Simulation summary

MnFeTi2O6 in No. 1 was studied in r²SCAN+U, where its elastic tensor component C44 equals 56.3 GPa, its elastic tensor component C55 equals 55.4 GPa, its elastic tensor component C66 equals 80.9 GPa, its elastic tensor component C14 equals -5.4 GPa, its elastic tensor component C15 equals -17.8 GPa and its elastic tensor component C16 equals 0.3 GPa.
Within r2SCAN, HoRhGe2 in No. 71 is found to have an unscreened Drude plasma energy of 3.31 eV, a minimum principal-axis bare plasma energy ħω_p,min of 1.97 eV, a lowest volume plasmon energy Ep of 17.15 eV, a solar absorptivity of the opaque material of 49 %, a VLT (10 nm film) of 27 % and a width of the energy range where the principal components of Re ε differ in sign of 0.00 eV.